Simulation summary

| compound | space group | system | theory | remark | result | experimental value |
|---|---|---|---|---|---|---|
| VMn2Si6 | C222 | - | DFT (r2SCAN) | - | energy above hull (E_hull) 57 meV atom⁻¹; cohesive energy 4.60 eV/atom; electronic DOS g(EF) 0.10 per eV per atom; γ_band 2.07 mJ/(mol K²); calculated density 5.17 g/cc | - |
| Cu4AuZn4 | I4/mmm | - | DFT (r2SCAN) | - | energy above hull (E_hull) 36 meV atom⁻¹; cohesive energy 2.86 eV/atom; electronic DOS g(EF) 0.28 per eV per atom; γ_band 5.85 mJ/(mol K²); calculated density 10 g/cc; formation energy with SOC -0.099 eV/atom | - |
| LaRuRh2B | P4/mmm, tetragonal | - | DFT (r2SCAN) | - | energy above hull (E_hull) 104 meV atom⁻¹; cohesive energy 5.99 eV/atom; electronic DOS g(EF) 0.68 per eV per atom; γ_band 8.05 mJ/(mol K²); calculated density 9.83 g/cc | - |
| Mg3In2Ga2 | C2/m | - | DFT (r2SCAN) | - | energy above hull (E_hull) 98 meV atom⁻¹; cohesive energy 2.28 eV/atom; electronic DOS g(EF) 0.36 per eV per atom; γ_band 5.88 mJ/(mol K²); calculated density 4.89 g/cc | - |
| MgTiSb2O8 | Cmmm, orthorhombic | - | r2SCAN, harmonic | - | r2SCAN ratio of the top to the bottom of the first phonon gap (1 if gapless) 1; zero-point energy EZP from r2SCAN phonons 76.0 meV atom⁻¹; r2SCAN vibrational entropy at 298 K 186 J/(mol K) | - |
| TaOs3Be8 | P3m1, trigonal | - | DFT (r2SCAN) | - | energy above hull (E_hull) 0.0 meV atom⁻¹; cohesive energy 5.62 eV/atom; electronic DOS g(EF) 0.22 per eV per atom; γ_band 6.2 mJ/(mol K²); calculated density 11.46 g/cc; formation energy with SOC -0.399 eV/atom | - |
| Ba4LaMn3O12 | R-3m, rhombohedral | - | r2SCAN+U | - | heat capacity at 50 K and constant volume 106 J/(mol K); heat capacity at 100 K and constant volume 214 J/(mol K); heat capacity at 200 K and constant volume 346 J/(mol K); heat capacity at 298 K and constant volume 412 J/(mol K); heat capacity at 600 K and constant volume 472 J/(mol K); heat capacity at 1000 K and constant volume 490 J/(mol K) | - |
| Sr3ScTa2O9 | P-3m1, trigonal | - | DFT (r2SCAN) | - | energy above hull (E_hull) 41 meV atom⁻¹; cohesive energy 6.75 eV/atom; electronic DOS g(EF) 0.20 per eV per atom; γ_band 7.2 mJ/(mol K²); calculated density 6.82 g/cc; formation energy with SOC -3.359 eV/atom | - |
| WIr2Co | Cmcm | - | PBEsol+DMFT | - | Sommerfeld parameter γ 11.104 mJ/(mol K²) | - |
| beta-lead fluoride (PbF2) | - | - | DFT (r2SCAN) | - | heat capacity at 50 K and constant volume 27.6 J/(mol K); heat capacity at 100 K and constant volume 51.0 J/(mol K); heat capacity at 200 K and constant volume 66.6 J/(mol K); heat capacity at 298 K and constant volume 70.8 J/(mol K); heat capacity at 600 K and constant volume 73.8 J/(mol K); heat capacity at 1000 K and constant volume 74.4 J/(mol K) | heat capacity 73.8 J/(mol K) (cubic, 282 K) |
| BaCu3As3 | Pm-3n, cubic | - | DFT (r2SCAN) | - | energy above hull (E_hull) 49 meV atom⁻¹; cohesive energy 3.61 eV/atom; electronic DOS g(EF) 0.47 per eV per atom; γ_band 7.77 mJ/(mol K²); calculated density 6.19 g/cc | - |
| glassy SnGaInOx (Sn:Ga:In = 52:28:20) | - | - | r2SCAN+rVV10 | a learned potential made the glass | S_vib at T = 300 K 2.38 k_B per atom; ZPE 68.1 meV atom⁻¹ | - |
| Mn12Fe17 | I-43m, cubic | - | DFT (r2SCAN) | - | energy above hull (E_hull) 180 meV atom⁻¹; cohesive energy 3.89 eV/atom; electronic DOS g(EF) 0.75 per eV per atom; γ_band 51.6 mJ/(mol K²); calculated density 7.44 g/cc | - |
| Ti3NbC4 | R-3m, rhombohedral | double counting: fixed, bands: r2scan, kelvin: 600 | r2SCAN+DMFT at 600 K with a fixed double counting | - | magnetic-ion contribution to the states at the poorer edge of the DMFT gap (0 if there is no gap or a wide band sets it) 0.00 %; electronic heat capacity coefficient by DMFT 4.56 mJ/(mol K²) | - |
| Ba4CuAgAu2O8 | I4/mmm, tetragonal | - | PBEsol+DMFT | - | Sommerfeld parameter γ 36.53 mJ/(mol K²) | - |
| Ag3NiNbO5 | P-1, triclinic | - | PET-OMat, harmonic, at constant volume, on a structure that the potential relaxed and DFT didn't | - | harmonic heat capacity at 298 K by a learned potential 208 J/(mol K) | - |
| Rh3MgIn2 | P-3m1 | - | PET-OMAD-S (machine-learned potential) | - | αV/3 (300 K) 10.55 ppm/K; Grüneisen coefficient at a temperature of 300 K 1.934; Cp (300 K) 143.52 J/(mol K); entropy (298.15 K) 197.34 J/(mol K) | - |
| NbPt9Ga2 | P4/mmm | - | DFT (r2SCAN) | - | energy above hull (E_hull) 0.0 meV atom⁻¹; cohesive energy 5.84 eV/atom; electronic DOS g(EF) 0.41 per eV per atom; γ_band 11.6 mJ/(mol K²); calculated density 18.09 g/cc; formation energy with SOC -0.544 eV/atom | - |
| Ba3Pt2Bi7 | P2/m, monoclinic | - | r2SCAN+rVV10 | - | energy above hull (E_hull) 59 meV atom⁻¹; cohesive energy 3.72 eV/atom; electronic DOS g(EF) 0.48 per eV per atom; γ_band 13.6 mJ/(mol K²); calculated density 9.83 g/cc; formation energy with SOC -0.635 eV/atom | - |
| CaPdPtGa2 | I-4m2 | on the lattice of CaPdCuGa2 | PBEsol+DMFT | - | Sommerfeld parameter γ 5.445 mJ/(mol K²) | - |
| HfV2 | P63/mmc, hexagonal | - | DFT (r2SCAN) | - | energy above hull (E_hull) 21 meV atom⁻¹; cohesive energy 5.21 eV/atom; electronic DOS g(EF) 1.43 per eV per atom; γ_band 10.11 mJ/(mol K²); calculated density 9.31 g/cc; formation energy with SOC 0.015 eV/atom | HfV2 (Laves C15, Fd-3m): density 9.3 g/cm³; HfV2 (Laves phase, Fd-3m): Sommerfeld coefficient 65.1 mJ/(mol K²) |
| Be2As2O7 | P-1 | temperature: 300 | self-consistent phonons (a learned potential corrected by r2SCAN, on DFT's structure as the potential relaxed it when warm) | - | vibrational free energy at 300 K from SCPH with an r2SCAN-corrected potential 82.7 meV atom⁻¹; vibrational entropy at 300 K from SCPH with an r2SCAN-corrected machine-learning potential 125 J/(mol K); onset temperature of phonon stability (SCPH, ML potential corrected to r²SCAN) 0.0 K; anharmonicity measure σ^A at 300 K without zero-point motion (SCPH, r2SCAN-corrected potential) 0.17 | - |
| Pb4ZrSb3O13 | R3m, rhombohedral | - | DFT (r2SCAN) | - | energy above hull (E_hull) 17 meV atom⁻¹; cohesive energy 4.72 eV/atom; electronic DOS g(EF) 0.13 per eV per atom; γ_band 6.7 mJ/(mol K²); calculated density 8.16 g/cc; formation energy with SOC -1.726 eV/atom | - |
| CaMn3Cl8 | R-3m, rhombohedral | - | r2SCAN+U+rVV10 | - | vibrational entropy S_vib at T = 50 K 46 J/(mol K); vibrational entropy S_vib at T = 100 K 139 J/(mol K); vibrational entropy S_vib at T = 200 K 299 J/(mol K); vibrational entropy S_vib at T = 298 K 407 J/(mol K); vibrational entropy S_vib at T = 600 K 610 J/(mol K); vibrational entropy S_vib at T = 1000 K 761 J/(mol K) | - |